When Na$_2$Se (Fm-3m, no. 225) (lattice fixed to that of Na$_2$S) is calculated with PBE+D3, the direction-averaged hole mass m$_h$ (harmonic mean) is 0.760 mₑ. When dolomite (CaMgC$_2$O$_6$) is calculated with r²SCAN (remark: doubtful), the direction-averaged hole mass m$_h$ (harmonic mean) is 4.149 mₑ.